Simulation summary

C-type Y2O3, oxygen divacancy (v(O)–v(O)) by HSE06 hybrid DFT (remark: shallow levels aren't counted) => maximum stable charge 4 e, lowest stable net charge -1 e
Mg3ZrIr4 [P4/mmm] by r2SCAN meta-GGA => Drude plasma energy ħΩ_p 6.19 eV, rms Fermi velocity ⟨v_F²⟩^(1/2) 8.42 ×10⁵ m/s, electrical resistivity times electron MFP 11.3 ×10⁻¹⁶ Ω m², smallest intraband plasma frequency 6.08 eV, ωp,max 6.38 eV, product of resistivity and electron mean free path along the most favourable axis 11.1 ×10⁻¹⁶ Ω m²